Simulation summary

Within HSE06, Rh<sub>2</sub>PtCuAl<sub>4</sub> (C222) is found to have a unit-cell volume (Z = 2) of 218.0 Å³.

Within PBEsol, ordered SrMg<sub>0.5</sub>Hg<sub>1.5</sub> (Cm) is found to have a unit-cell volume (12 atoms) of 330.8 Å³ and a volume per atom of 27.56 Å³.

AgZnGaTe3 (P1) was studied in PET-OMAD-S+D3(BJ) (machine-learned potential), where its unit-cell volume (Z = 1) equals 169.6 Å³.

Within PBEsol, InAl<sub>4</sub>As<sub>4</sub>Sb (I-4m2) is found to have a unit-cell volume (20 atoms) of 502.5 Å³ and a volume per atom of 25.12 Å³.

MgGeO<sub>2</sub> (R-3m) was studied in PET-OMAD-S (machine-learned potential), where its unit-cell volume (hexagonal axes) equals 134.6 Å³ and its number of formula units Z equals 3.

TlTaF<sub>6</sub> (R-3) was studied in HSE06 (remark: doubtful: it relaxed to a cell whose proportions differ from the given one's by over 8%), where its unit-cell volume (hexagonal axes) equals 635.4 Å³ and its number of atoms in the cell equals 24.

FeRu3Ga12 (Amm2) was studied in HSE06, where its unit-cell volume equals 544.1 Å³ and its number of formula units Z equals 2.

Within HISS+SOC, Al2Ga2GeSb2Te (C2) is found to have a unit-cell volume of 441.1 Å³ and a number of formula units Z of 2.

InTaS2 (P3m1) was studied in r²SCAN+rVV10, where its unit-cell volume equals 397.8 Å³ and its number of formula units Z equals 4.

CsIr<sub>4</sub>GaAl<sub>2</sub>Ge (P4/nmm) was studied in r²SCAN+rVV10, where its unit-cell volume (18 atoms) equals 321.3 Å³ and its volume per atom equals 17.85 Å³.

Within r²SCAN+rVV10, SrTh<sub>2</sub>SnBiSb (P3m1) is found to have a unit-cell volume of 208.0 Å³ and a number of atoms in the cell of 6.

Within r²SCAN+rVV10, AgPbF6 (P-1) is found to have a unit-cell volume of 116.9 Å³, a number of formula units Z of 1 and a volume per atom of 14.61 Å³.

Within PET-OMat-S (machine-learned potential), Mn<sub>4</sub>PtNi<sub>5</sub> (P4/mmm) is found to have a unit-cell volume (Z = 1) of 124.4 Å³.

Ga2O3 (Cc) was studied in HSE06, where its unit-cell volume equals 282.2 Å³ and its number of atoms in the cell equals 20.

In2BAlN4 (Pm) was studied in PET-OMAD-S (machine-learned potential), where its unit-cell volume equals 93.80 Å³ and its number of atoms in the cell equals 8.

RbCaSb (P4/nmm) was studied in HSE06, where its unit-cell volume equals 247.6 Å³, its number of atoms in the cell equals 6 and its volume per atom equals 41.27 Å³.

ScW<sub>5</sub> (C2/m) was studied in MACE-MPA-0 (machine-learned potential), where its unit-cell volume (Z = 2) equals 199.9 Å³.

CrBiS<sub>2</sub> (R-3m) was studied in PBEsol, where its unit-cell volume (hexagonal axes, Z = 3) equals 252.0 Å³.

Within MACE-MPA-0 (machine-learned potential), MoRe<sub>2</sub>O<sub>9</sub> (P4/mmm) is found to have a unit-cell volume of 166.1 Å³ and a number of atoms in the cell of 12.

Al<sub>5</sub>Rh(BO<sub>3</sub>)<sub>6</sub> (P-3) was studied in r2SCAN, where its unit-cell volume equals 243.3 Å³ and its number of atoms in the cell equals 30.

La<sub>2</sub>C<sub>2</sub>N<sub>4</sub>ClF (Pm) was studied in r2SCAN, where its unit-cell volume (10 atoms) equals 152.8 Å³.

Within rVV10, Sb<sub>3</sub>S<sub>2</sub> (I4/mmm) is found to have a unit-cell volume (Z = 2) of 255.6 Å³.

Within PBEsol, MgCdTe<sub>2</sub> (P-4m2) is found to have a unit-cell volume of 135.2 Å³ and a number of formula units Z of 1.

Within MACE-MPA-0 (machine-learned potential), SrPbHf<sub>2</sub>S<sub>4</sub>O<sub>2</sub> (Imm2) is found to have a unit-cell volume of 411.0 Å³ and a number of atoms in the cell of 20.